{"compound": "Gd3Rh2Ag", "space_group": "P4/mmm", "method": "r²SCAN", "net magnetization [μ_B/atom]": 3.60}
{"compound": "intermetallic FeRhPd₂", "space_group": "P4/mmm", "method": "GGA-PBEsol", "net magnetization [μ_B/atom]": 1.09}
{"compound": "double perovskite Ba₂MnWO₆", "method": "HSEsol", "remark": "not the ground state", "net magnetization [μ_B/atom]": 0.50}
{"compound": "HfVS2Se2", "space_group": "C2/m", "method": "MVS", "net magnetization [μ_B/atom]": 0.17}
{"compound": "KMoCl6", "space_group": "C2/c", "method": "r2SCAN+U+rVV10", "net magnetization [μ_B/atom]": 0.00}
{"compound": "strontium tungsten oxide Sr₇W₄O₁₉", "space_group": "C2/m", "method": "HSE", "net magnetization [μ_B/atom]": 0.00}
{"compound": "intermetallic Ti₆PdSn₂", "space_group": "P6̄2m", "method": "r²SCAN", "net magnetization [μ_B/atom]": 0.00}
{"compound": "potassium samarium oxide KSmO₂", "space_group": "R3̄m", "system": "+0.75% uniaxial strain along [11-20]", "method": "GGA-PBEsol", "net magnetization [μ_B/atom]": 1.25}
{"compound": "scandium indium vanadium chloride ScInVCl₆", "space_group": "P3̄1c", "method": "r2SCAN+U+rVV10", "net magnetization [μ_B/atom]": 0.00}
{"compound": "CeAl", "space_group": "Cmcm", "system": "(110) surface, 8.6 Å film", "method": "BEEF-vdW", "net magnetization [μ_B/atom]": 0.54}
{"compound": "barium strontium iron oxide Ba₂Sr₂Fe₄O₁₁", "space_group": "Cmmm", "method": "r2SCAN+U", "net magnetization [μ_B/atom]": 0.00}
{"compound": "2H-NbTe₂", "method": "rev-vdW-DF2", "net magnetization [μ_B/atom]": 0.00}
{"compound": "intermetallic Ti₅Ga₃", "space_group": "P6₃/mcm", "method": "r²SCAN", "net magnetization [μ_B/atom]": 0.22}
{"compound": "intermetallic Zr₃Ta₃FeGa₂", "space_group": "P6̄2m", "method": "r²SCAN", "net magnetization [μ_B/atom]": 0.00}
{"compound": "intermetallic Ti₅Mn₂Ga", "space_group": "I4/mmm", "method": "r²SCAN", "net magnetization [μ_B/atom]": 0.45}
{"compound": "B2 MnPd", "space_group": "Pm3̄m", "system": "+2% biaxial strain in the (110) plane, other dimensions held", "method": "r2SCAN+rVV10", "remark": "not the ground state", "net magnetization [μ_B/atom]": 2.31}
{"compound": "magnesium chromium fluoride MgCrF₅", "space_group": "C2/c", "method": "HSE", "net magnetization [μ_B/atom]": 0.43}
{"compound": "intermetallic PrAuSn", "space_group": "P6₃mc", "method": "r²SCAN", "remark": "doubtful: the run may have ended in a false, metastable or unconverged electronic or spin state", "net magnetization [μ_B/atom]": 0.75}
{"compound": "BiTeS₄", "space_group": "P1̄", "method": "r2SCAN+rVV10", "net magnetization [μ_B/atom]": 0.00}
{"compound": "ThTe2S", "space_group": "Cmcm", "method": "r2SCAN+rVV10", "net magnetization [μ_B/atom]": 0.00}
{"compound": "intermetallic DyCu₄Ag", "space_group": "F4̄3m", "expt.": "saturation moment per atom 1.47 μB (AuBe5 type, polycrystal, 4.2 K, extrapolated to infinite field, Faraday magnetization)", "method": "r²SCAN", "remark": "4f moments left out", "net magnetization [μ_B/atom]": 0.00}
{"compound": "Li2Se2", "space_group": "P-1", "method": "HSE", "net magnetization [μ_B/atom]": 0.00}
{"compound": "KCa6O6(O2)", "space_group": "P21/m", "method": "r²SCAN", "remark": "the magnetic order is undecided", "net magnetization [μ_B/atom]": 0.07}
{"compound": "intermetallic LaCo₂Cu₂Ag", "space_group": "Cmmm", "method": "r²SCAN", "net magnetization [μ_B/atom]": 0.00}